DFT results

## ZnCl6 (P-1)
r2SCAN+rVV10 results
E_hull: 53 meV atom⁻¹
cohesive energy: 2.04 eV/atom
density: 2.80 g/cm3

## C20H20N4 (P-1)
r2SCAN+rVV10 results
E_hull: 202 meV atom⁻¹
cohesive energy: 4.99 eV/atom
density: 1.33 g/cm3

## KSrTiF6 (Imma)
r2SCAN+U results
E_hull: 68 meV atom⁻¹
density: 3.23 g/cm3

## C12H30IKN6O6 (R-3)
r2SCAN+rVV10 results
E_hull: 141 meV atom⁻¹
cohesive energy: 4.19 eV/atom
density: 1.68 g/cm3
formation energy per atom including spin-orbit coupling: -0.425 eV/atom